Formula, Space group, Theory, Result
Na2Ga2SiS6, "Fdd2, No. 43", r²SCAN+rVV10, unit cell volume (Z = 8) 1974 Å³; volume per atom 22.43 Å³
HgIn3 intermetallic, "Pm-3m, No. 221", PBEsol, unit cell volume 98.88 Å³; number of formula units Z 1
Mg6LaSc intermetallic, "P4/mmm, No. 123", PET-OMAD-S (machine-learned potential), unit cell volume 193.0 Å³; number of formula units Z 1
RbOH·H2O, Cmc21, rev-vdW-DF2, unit cell volume (Z = 4) 277.2 Å³
BiInSe3, P21/m, PBE+D3(BJ), unit cell volume (Z = 2) 266.2 Å³
zinc-blende InAs, F-43m, MACE-MPA-0 (machine-learned potential), unit cell volume (8 atoms) 237.8 Å³
GeSb2SeTe3, R3m, rVV10, "unit cell volume (hexagonal axes, Z = 3) 654.9 Å³; volume per atom 31.18 Å³"
hawleyite (CdS), -, PET-MAD-S 1.6 (machine-learned potential), unit cell volume (Z = 4) 202.9 Å³